hexagonal Ga3CuNi5 (space group No. 193) by r²SCAN => energy above the ground-state hull 35 meV atom⁻¹, cohesive energy 4.25 eV per atom, N(EF) 0.48 per eV per atom, Sommerfeld constant without mass enhancement 10.08 mJ/(mol K²), calculated density 9.00 g/cm3
monoclinic tantalum oxide nitride (TaON) (space group No. 12) by r²SCAN => vibrational entropy at 50 K 4.2 J/(mol K), vibrational entropy at 100 K 15.3 J/(mol K), vibrational entropy at 200 K 39.0 J/(mol K), vibrational entropy at 298 K 59.1 J/(mol K), vibrational entropy at 600 K 102.9 J/(mol K), vibrational entropy at 1000 K 138.9 J/(mol K)
trigonal RhGe4 (space group No. 152) by PBEsol+DMFT => γel 3.930 mJ/(mol K²)
hexagonal Al5Rh2 (space group No. 194) by r²SCAN => vibrational entropy at 50 K 8.4 J/(mol K), vibrational entropy at 100 K 42.0 J/(mol K), vibrational entropy at 200 K 117.6 J/(mol K), vibrational entropy at 298 K 175.7 J/(mol K), vibrational entropy at 600 K 289.8 J/(mol K), vibrational entropy at 1000 K 377.3 J/(mol K)
tetragonal AuFeCa2N (space group No. 123) by r²SCAN => energy above the ground-state hull 52 meV atom⁻¹, cohesive energy 4.15 eV per atom, N(EF) 0.78 per eV per atom, Sommerfeld constant without mass enhancement 9.20 mJ/(mol K²), calculated density 6.25 g/cm3, formation energy with SOC -0.741 eV per atom
hexagonal Ti4AsSiN2 (space group No. 187), on the lattice of Ti4AuSiN2 by PBEsol+DMFT => γel 12.040 mJ/(mol K²)
cubic HgNaCs2F6 (space group No. 225) by r²SCAN => energy above the ground-state hull 0.0 meV atom⁻¹, cohesive energy 3.18 eV per atom, N(EF) 0.64 per eV per atom, Sommerfeld constant without mass enhancement 15.0 mJ/(mol K²), calculated density 5.55 g/cm3, formation energy with SOC -2.367 eV per atom
orthorhombic GaFe2 (space group No. 62) by r²SCAN => energy above the ground-state hull 26 meV atom⁻¹, cohesive energy 4.15 eV per atom, N(EF) 0.41 per eV per atom, Sommerfeld constant without mass enhancement 2.88 mJ/(mol K²), calculated density 8.08 g/cm3
trigonal UCr2O6 (space group No. 162) by r2SCAN+U => vibrational entropy at 50 K 6.3 J/(mol K), vibrational entropy at 100 K 27.9 J/(mol K), vibrational entropy at 200 K 90.9 J/(mol K), vibrational entropy at 298 K 150.3 J/(mol K), vibrational entropy at 600 K 284.4 J/(mol K), vibrational entropy at 1000 K 394.2 J/(mol K)
Rh8Cr, (100) thin film, about 8 Å thick ({110} on the underlying cubic axes), with Ir for the outermost Rh by PBEsol+DMFT => γel 27.648 mJ/(mol K²)
monoclinic V2NpTl3S6 (space group No. 12) by r²SCAN => energy above the ground-state hull 43 meV atom⁻¹, cohesive energy 4.27 eV per atom, N(EF) 0.35 per eV per atom, Sommerfeld constant without mass enhancement 10.0 mJ/(mol K²), calculated density 6.93 g/cm3, formation energy with SOC -1.089 eV per atom
monoclinic HfU2Rb3Te6 (space group No. 12) by r2SCAN+rVV10 => energy above the ground-state hull 38 meV atom⁻¹, cohesive energy 4.17 eV per atom, N(EF) 0.29 per eV per atom, Sommerfeld constant without mass enhancement 8.2 mJ/(mol K²), calculated density 6.40 g/cm3, formation energy with SOC -1.133 eV per atom
monoclinic zirconium titanate (ZrTiO4) (space group No. 13) by r²SCAN => vibrational entropy at 50 K 3.0 J/(mol K), vibrational entropy at 100 K 17.4 J/(mol K), vibrational entropy at 200 K 58.2 J/(mol K), vibrational entropy at 298 K 97.2 J/(mol K), vibrational entropy at 600 K 184.8 J/(mol K), vibrational entropy at 1000 K 257.4 J/(mol K) [lab value: ZrTiO4 (Pbcn): standard entropy = 116.7 J/(mol K) (298 K)]
tetragonal Au3TiMg2 (space group No. 123), (110)-oriented surface, 6.7 Å film by PBEsol+DMFT => γel 18.306 mJ/(mol K²)
monoclinic AlAu8Cu2 (space group No. 12) by r²SCAN => energy above the ground-state hull 30 meV atom⁻¹, cohesive energy 3.62 eV per atom, N(EF) 0.27 per eV per atom, Sommerfeld constant without mass enhancement 6.9 mJ/(mol K²), calculated density 16.1 g/cm3, formation energy with SOC -0.104 eV per atom
tetragonal Ga3CoLa (space group No. 107) by r²SCAN => energy above the ground-state hull 66 meV atom⁻¹, cohesive energy 3.94 eV per atom, N(EF) 0.32 per eV per atom, Sommerfeld constant without mass enhancement 3.80 mJ/(mol K²), calculated density 7.13 g/cm3
tetragonal GaNbIr2 (space group No. 139) by r²SCAN => energy above the ground-state hull 21 meV atom⁻¹, cohesive energy 6.50 eV per atom, N(EF) 0.23 per eV per atom, Sommerfeld constant without mass enhancement 2.20 mJ/(mol K²), calculated density 15.12 g/cm3, formation energy with SOC -0.602 eV per atom
orthorhombic Ga2AuCa (space group No. 63) by r²SCAN => energy above the ground-state hull 8 meV atom⁻¹, cohesive energy 3.43 eV per atom, N(EF) 0.27 per eV per atom, Sommerfeld constant without mass enhancement 2.56 mJ/(mol K²), calculated density 8.00 g/cm3, formation energy with SOC -0.650 eV per atom
cubic Cr4SiSe8 (space group No. 216) by r²SCAN => vibrational entropy at 50 K 38 J/(mol K), vibrational entropy at 100 K 130 J/(mol K), vibrational entropy at 200 K 294 J/(mol K), vibrational entropy at 298 K 410 J/(mol K), vibrational entropy at 600 K 627 J/(mol K), vibrational entropy at 1000 K 790 J/(mol K)
cubic TiNi4GeO8 (space group No. 216) by r2SCAN+U => vibrational entropy at 50 K 7 J/(mol K), vibrational entropy at 100 K 42 J/(mol K), vibrational entropy at 200 K 143 J/(mol K), vibrational entropy at 298 K 237 J/(mol K), vibrational entropy at 600 K 444 J/(mol K), vibrational entropy at 1000 K 613 J/(mol K)
barbosalite (Fe3P2O10H2) by r2SCAN+U => vibrational entropy at 50 K 14 J/(mol K), vibrational entropy at 100 K 58 J/(mol K), vibrational entropy at 200 K 163 J/(mol K), vibrational entropy at 298 K 258 J/(mol K), vibrational entropy at 600 K 476 J/(mol K), vibrational entropy at 1000 K 666 J/(mol K)
a-SiO2-B2O3-La2O3 (molar ratio 81:10.1:8.9) by r2SCAN+rVV10 (remark: a learned potential made the glass) => vibrational entropy at room temperature 1.90 k_B per atom, zero-point energy (ZPE) 101 meV atom⁻¹
cubic NiInSb (space group No. 216) by PBEsol+DMFT => γel 2.988 mJ/(mol K²)
monoclinic Ca5SrO6 (space group No. 12) by r²SCAN => vibrational entropy at 50 K 7 J/(mol K), vibrational entropy at 100 K 49 J/(mol K), vibrational entropy at 200 K 161 J/(mol K), vibrational entropy at 298 K 256 J/(mol K), vibrational entropy at 600 K 448 J/(mol K), vibrational entropy at 1000 K 596 J/(mol K)
HfFeNiSi2 (space group I-4m2), (100) surface, 7.4 Å film by PBEsol+DMFT => γel 12.670 mJ/(mol K²)
cubic GaCo2Ta (space group No. 225), -3.6% biaxial strain in the (001) plane by PBEsol+DMFT => γel 22.480 mJ/(mol K²)
a-C58H28Si14 (ρ = 1.901 g/cm³) by r2SCAN+rVV10 (remark: a learned potential made the glass) => vibrational entropy at room temperature 0.925 k_B per atom, zero-point energy (ZPE) 182 meV atom⁻¹
tetragonal InPtPd4Ge (space group No. 123) by r²SCAN => energy above the ground-state hull 12 meV atom⁻¹, cohesive energy 4.55 eV per atom, N(EF) 0.28 per eV per atom, Sommerfeld constant without mass enhancement 4.69 mJ/(mol K²), calculated density 11.87 g/cm3, formation energy with SOC -0.489 eV per atom
tetragonal InAu4Ag4 (space group No. 139) by r²SCAN => vibrational entropy at 50 K 86.4 J/(mol K), vibrational entropy at 100 K 201.6 J/(mol K), vibrational entropy at 200 K 344.7 J/(mol K), vibrational entropy at 298 K 432.0 J/(mol K), vibrational entropy at 600 K 587.7 J/(mol K), vibrational entropy at 1000 K 702.0 J/(mol K)
monoclinic NiMn3Hf4 (space group No. 10) by r²SCAN => energy above the ground-state hull 138 meV atom⁻¹, cohesive energy 5.07 eV per atom, N(EF) 0.79 per eV per atom, Sommerfeld constant without mass enhancement 14.96 mJ/(mol K²), calculated density 11.23 g/cm3, formation energy with SOC -0.102 eV per atom
a-B25C48H27 (ρ = 2.007 g/cm³) by r2SCAN+rVV10 (remark: a learned potential made the glass) => vibrational entropy at room temperature 0.713 k_B per atom, zero-point energy (ZPE) 187 meV atom⁻¹
monoclinic AmTl3Se3 (space group No. 11) by r2SCAN+rVV10 => energy above the ground-state hull 18 meV atom⁻¹, cohesive energy 3.47 eV per atom, N(EF) 0.38 per eV per atom, Sommerfeld constant without mass enhancement 6.30 mJ/(mol K²), calculated density 8.06 g/cm3, formation energy with SOC -0.899 eV per atom